Computed values

1. SrCuCrS3 (space group Cmcm, No. 63): r²SCAN nearest neighbours (Cu–S) 2.26 Å, nearest neighbours (Cr–S) 2.51 Å, nearest neighbours (Sr–S) 2.96 Å
2. B2 SnTe: r2SCAN+rVV10 nearest neighbours (Sn–Te) 3.34 Å
3. ordered Ta1.5Nb1.5Ir (space group Pmm2, No. 25): r²SCAN nearest neighbours (Nb–Nb) 2.56 Å, nearest neighbours (Ta–Nb) 2.57 Å, nearest neighbours (Ta–Ta) 2.58 Å, nearest neighbours (Ta–Ir) 2.86 Å, nearest neighbours (Nb–Ir) 2.87 Å
4. LaNb2O6 (space group C2/m, No. 12): r²SCAN nearest neighbours (Nb–O) 1.88 Å, nearest neighbours (La–O) 2.38 Å